Computed values

compound  space group  case  theory  remark  result
IrInS4  P2/m  on the lattice of IrAuS4  PBE0  -  calculated direct gap Eg,dir 2.225 eV
Ba2Ca(PO4)2  C2/m  holes  r2SCAN + SOC  The holes are so heavy that they may hop rather than move in bands, which the calculation assumes  thermopower at 600 K for a doping level of 1e+18 cm⁻³ 806 μV/K; thermopower at 600 K for a doping level of 1e+19 cm⁻³ 608 μV/K; thermopower at 600 K for a doping level of 1e+20 cm⁻³ 409 μV/K; thermopower at 600 K for a doping level of 1e+21 cm⁻³ 212 μV/K
CaMg8Cu4  I4/mmm  -  r²SCAN  -  density of states at the Fermi level 0.41 per eV per atom
Hf2SeS3  P-3m1  -  r2SCAN + SOC  The undoped crystal's own electrons and holes change the coefficient by 10 μV/K or more up to 10¹⁸ per cm³ at 900 K, and the second set's often at heavier doping and lower temperature too. Those values hang on the gap, and on giving electrons and holes the same relaxation time. r2SCAN usually makes a gap too narrow. HSE06 gives these bands a gap of 1.44 eV  intrinsic a-axis conductivity normalised by the relaxation time τ at 600 K 0.00041 ×10¹⁸ per Ω m s; intrinsic a-axis conductivity normalised by the relaxation time τ at 900 K 0.022 ×10¹⁸ per Ω m s; σc/τ (undoped, 600 K) 0.00036 ×10¹⁸ per Ω m s; σc/τ (undoped, 900 K) 0.016 ×10¹⁸ per Ω m s